Computed values

Q: What does hybrid DFT (HSE06) give for an aluminum atom occupying a beryllium lattice site (Al$_{\mathrm{Be}}$) in Be1 Cd4 S5 (I$\bar{4}$, tetragonal)?
A: The (+/0) thermodynamic transition level above the valence band edge is 2.56 eV and the (+/0) thermodynamic transition level below the conduction band edge is 0.03 eV.

Q: What does DD-RSH-CAM give for a fluorine atom occupying a sulfur lattice site (F$_{\mathrm{S}}$) in In$_{2}$S$_{3}$ (indium sulfide) (I4$_{1}$/amd, tetragonal) (Wyckoff site 16h, x = 0, y = 0.01, z = 0.08) (remark: further charges may be stable)?
A: The (+/0) thermodynamic transition level above the valence band edge is 2.23 eV and the (+/0) thermodynamic transition level below the conduction band edge is 0.02 eV.

Q: What does hybrid DFT (HSE06) give for a silver vacancy (V$_{\mathrm{Ag}}$) in Ag1 Se2 Y1 (P2$_{1}$2$_{1}$2$_{1}$, orthorhombic)?
A: The (0/−) thermodynamic transition level above the valence band edge is 0.03 eV and the (0/−) thermodynamic transition level below the conduction band edge is 2.03 eV.

Q: What does hybrid DFT (HSE06) give for a hydrogen interstitial (H$_{\mathrm{i}}$) in F6 Mg1 Sr1 Zn1 (P$\bar{3}$1c, trigonal)?
A: The (+/−) thermodynamic transition level above the valence band edge is 5.53 eV and the (+/−) thermodynamic transition level below the conduction band edge is 2.33 eV.

Q: What does hybrid DFT (HSE06) give for an arsenic vacancy (V$_{\mathrm{As}}$) in Al2 As3 Ga1 (Cc, monoclinic) (4a (0.37, 0.42, 0.12))?
A: The (−/2−) thermodynamic transition level above the valence band edge is 1.84 eV, the (−/2−) thermodynamic transition level below the conduction band edge is 0.24 eV, the (2−/3−) thermodynamic transition level above the valence band edge is 1.97 eV and the (2−/3−) thermodynamic transition level below the conduction band edge is 0.11 eV.

Q: What does DFT (r2SCAN) give for a zinc atom occupying a silicon site (Zn$_{\mathrm{Si}}$) in O-Hf-Si-N glass (18.2 at.% Hf, 18.2 at.% Si and 18.2 at.% N, balance O) (site average) (remark: the same calculation in HSE06 failed its lab check in oxides; a learned potential made the glass)?
A: The (0/−) thermodynamic transition level above the valence band edge is 0.58 eV, the (−/2−) thermodynamic transition level above the valence band edge is 0.85 eV and the (0/2−) thermodynamic transition level above the valence band edge is 0.71 eV.

Task: estimate the DD-RSH-CAM result for a lithium atom occupying a zinc lattice site (Li$_{\mathrm{Zn}}$) in ilmenite-type zinc metagermanate.
Answer: (+/0) thermodynamic transition level above the valence band edge 1.51 eV, (+/0) thermodynamic transition level below the conduction band edge 4.33 eV, (0/−) thermodynamic transition level above the valence band edge 1.85 eV and (0/−) thermodynamic transition level below the conduction band edge 3.98 eV

Task: estimate the hybrid DFT (HSE06) result for holes trapped by the film itself in O-Si-N glass (36.4 at.% Si and 18.2 at.% N, balance O) (site average) (remark: this method failed its lab check in oxides; a learned potential made the glass; HSE06 spreads holes too much in silica; often metastable).
Answer: (2+/+) thermodynamic transition level above the valence band edge -1.06 eV, (2+/+) thermodynamic transition level below the conduction band edge 6.43 eV, (2+/0) thermodynamic transition level above the valence band edge -0.38 eV and (2+/0) thermodynamic transition level below the conduction band edge 5.74 eV